{"formula": "HgBeGe₂As₄", "sg": "P1", "xc": "DFT (LDA)", "remark": "doubtful: it includes the strain energy of another functional's geometry", "ΔE vs. I4̄2m order [meV/atom]": 10.46}
{"formula": "Ag₂MgGeSe₄", "sg": "C2", "xc": "vdW-DF", "remark": "doubtful: it includes the strain energy of another functional's geometry", "ΔE vs. I4̄2m order [meV/atom]": -20.20}